formula & symmetry & method & wire grid polarizer contrast ratio at 193 nm [dB] & transmittance of the wire-grid polariser at a wavelength of 193 nm [%] \\
\hline
orthorhombic SbScTe & Pnma & Meep, on r²SCAN+rVV10 with the gap of HSE06 & 15.7 & 30 \\
rhombohedral N$_2$NaSb & R3m & Meep, on r²SCAN with the gap of HSE06 & 33.8 & 17 \\